Calculated properties

crystal; space group; functional; D(EF) [per eV per atom]
YNi2Sn2; C2/m; DFT (r2SCAN); 0.64
Nd1 Pd1 Sc1 Te3; P2₁/m; r²SCAN+rVV10; 0.063
Ru5 Y6 Zn1; Immm; DFT (r2SCAN); 0.49
C2 In1 Sc4 Si1; P6̄m2; DFT (r2SCAN); 0.34